Formula & Symmetry & Theory & Result \\
\hline
Na2CuBe3P3 & Imm2 & PBE & formation enthalpy -0.33 eV per atom \\
D019 Ti₃Sn & P6₃/mmc, #194 & r²SCAN & density of states N(E) averaged over approximately E_F ± 0.2 eV 0.972 states/eV per atom \\
Ba₄NBr₄F & I222, #23 & r²SCAN & density 4.59 g cm⁻³; E_hull (compound itself excluded from the hull) 1 meV per atom; atomisation energy per atom 4.30 eV per atom \\
HgAl₂O₄ & Fd3̄m, #227 & r2SCAN+rVV10 & density 7.04 g cm⁻³; E_hull (compound itself excluded from the hull) 102 meV per atom; atomisation energy per atom 5.24 eV per atom \\